Hf2Si in I4/mcm | PET-OMAD-S (machine-learned potential) | conventional cell volume 218.7 Å³ | number of formula units Z 4 | volume per atom 18.22 Å³
PtAg3Ga4 in R3 | DFT (PBEsol) | unit-cell volume (hexagonal axes) 386.1 Å³ | number of formula units Z 3
GeSi3 in P-4m2 | DFT (r2SCAN) | unit cell volume (4 atoms) 82.97 Å³
Pt5Pb in Cmmm | HSE12s | unit cell volume 195.3 Å³ | number of formula units Z 2
SrIn5 in F-43m | DFT (LDA) | cell volume 635.3 Å³ | number of atoms in the cell 24
Mg7In in P-6m2 | DFT (r2SCAN) | cell volume 179.8 Å³ | number of formula units Z 1
YCuO3 in Pbcm | MACE-MPA-0 (machine-learned potential) | unit-cell volume (20 atoms) 253.3 Å³
K2LaBiSe4 in P2/m | PET-MAD-S 1.6 (machine-learned potential) | volume of the unit cell (Z = 1) 252.1 Å³
BaMgZnGa2 in I-4m2 | DFT (r2SCAN) | unit cell volume (10 atoms) 236.9 Å³
YIn5 in Cmmm | DFT (r2SCAN) | conventional cell volume (12 atoms) 301.9 Å³
rocksalt CrN | DFT (PBEsol) (remark: not the ground state) | cell volume V (8 atoms) 66.88 Å³
Be2Si2AsP3 in C2 | DFT (r2SCAN) | unit cell volume 275.5 Å³ | number of formula units Z 2
NiAs2 in C2/c | DFT (PBE) | unit cell volume 219.7 Å³ | number of atoms in the cell 12 | volume per atom 18.31 Å³
Mg4SSe2Te in P3m1 | DFT (r2SCAN) | volume of the conventional unit cell 216.5 Å³ | number of formula units Z 1
SiS in Imma | r2SCAN+D3(BJ) | unit-cell volume 188.9 Å³ | number of formula units Z 4
SrCa2LaNi in P4/mmm | hybrid DFT (HSE06) | unit cell volume 184.6 Å³ | number of atoms in the cell 5